Task: estimate the r²SCAN+rVV10 result for MgMnSe2 (P-4m2).
Answer: electron DOS mass m_de 1.1 m_e, conduction band effective density of states N_c at room temperature 2.7e+19 per cm³, energy separation to the next conduction band of the same spin 0.03 eV, effective mass of holes 3.4 m_e, density-of-states mass m_d* for holes 8.8 m_e and effective density of states at the valence band edge at room temperature 6.6e+20 per cm³